Computed values

rev-vdW-DF2 gives TaWZrS$_6$ (No. 8) a mean density of states in a window of roughly ±0.2 eV centred on E$_F$ of 0.400 states/eV per atom.
BLYP predicts that FeB (Pnma) (no spin) has a mean density of states in a window of roughly ±0.2 eV centred on E$_F$ of 1.218 states/eV per atom.
HSEsol+SOC predicts that TiVB$_4$ (No. 191) has a mean density of states in a window of roughly ±0.2 eV centred on E$_F$ of 0.243 states/eV per atom.
mBEEF gives ErInCu$_4$ (No. 216) (on the lattice of ErAuCu4) a mean density of states in a window of roughly ±0.2 eV centred on E$_F$ of 0.985 states/eV per atom, a DOS spin polarization near E$_F$ of -87.62 % and a maximum site-projected spin moment of 2.620 μB.
N12 gives ordered Sc$_2$S$_{0.5}$Se$_{2.5}$ (No. 12) (+1.6% uniaxial strain along [100]) a mean density of states in a window of roughly ±0.2 eV centred on E$_F$ of 0.140 states/eV per atom.
DFT (r2SCAN) gives GeC (No. 11) (at 2.5 GPa) a mean density of states in a window of roughly ±0.2 eV centred on E$_F$ of 0.123 states/eV per atom.
optB86b-vdW gives ScSbFe$_2$O$_6$ (No. 146) (remark: not the ground state) a mean density of states in a window of roughly ±0.2 eV centred on E$_F$ of 0.634 states/eV per atom, a DOS spin polarization near E$_F$ of -100 % and a maximum site-projected spin moment of 3.594 μB.
sX-LDA predicts that Ge$_3$S$_4$Te$_2$ (No. 156) (on the lattice of Sn3S4Te2) has a mean density of states in a window of roughly ±0.2 eV centred on E$_F$ of 0.319 states/eV per atom.
vdW-DF2 predicts that Sr$_2$Pt$_3$Sn (No. 166) has a mean density of states in a window of roughly ±0.2 eV centred on E$_F$ of 0.502 states/eV per atom.
r2SCAN-L gives AlGa$_2$N$_2$P (No. 156) a mean density of states in a window of roughly ±0.2 eV centred on E$_F$ of 0.052 states/eV per atom.
MS2 predicts that RuRh8 (I4/mmm) has a mean density of states in a window of roughly ±0.2 eV centred on E$_F$ of 1.023 states/eV per atom.
SOGGA gives ordered Sb$_3$Te$_{0.5}$Se$_{1.5}$ (No. 6) (+2.4% biaxial strain in the (100) plane) a mean density of states in a window of roughly ±0.2 eV centred on E$_F$ of 0.399 states/eV per atom, an E(ε) − E(0) of 6.847 meV atom⁻¹ and a ⟨σ$_∥$⟩ (tension positive) of 1.835 GPa.
SG4 gives NiAgCu$_6$ (No. 25) a mean density of states in a window of roughly ±0.2 eV centred on E$_F$ of 0.407 states/eV per atom.
DFT (PBEsol) predicts that Zr5Li (P4/mmm) has a mean density of states in a window of roughly ±0.2 eV centred on E$_F$ of 1.114 states/eV per atom, an arithmetic mean of the Voigt and Reuss shear moduli of 30.56 GPa, a Young's modulus (Voigt–Reuss–Hill average) of 78.18 GPa, a single-crystal elastic constant C11 of 127.7 GPa, a single-crystal elastic constant C12 of 25.53 GPa and a single-crystal elastic constant C13 of 48.76 GPa.
DFT (r2SCAN) gives HfSiCSn (No. 160) (on the lattice of GeSiCSn) a mean density of states in a window of roughly ±0.2 eV centred on E$_F$ of 0.750 states/eV per atom and a Fermi-surface average of v$_F$ of 2.069 10⁵ m/s.
optB88-vdW predicts that CuAu$_2$AsTe$_4$ (No. 121) has a mean density of states in a window of roughly ±0.2 eV centred on E$_F$ of 0.508 states/eV per atom.